DFT results

When BaSb2P (space group C2/m) is calculated with r2SCAN+rVV10, the unit cell volume (16 atoms) is 511.5 Å³.
We ran PBEsol on FeLa (space group Cmcm) (remark: doubtful: it relaxed to a cell whose proportions differ from the given one's by over 8%) and found that its unit cell volume is 177.1 Å³, its number of atoms in the cell is 8 and its volume per atom is 22.14 Å³.
When TlCu2TaS4 (space group Ama2) is calculated with r²SCAN, the unit cell volume is 753.3 Å³, the number of atoms in the cell is 32 and the volume per atom is 23.54 Å³.
When cubic antiperovskite OSiSr3 (space group Pm-3m) is calculated with r2SCAN+D3(BJ), the unit cell volume is 126.4 Å³, the number of formula units Z is 1 and the volume per atom is 25.28 Å³.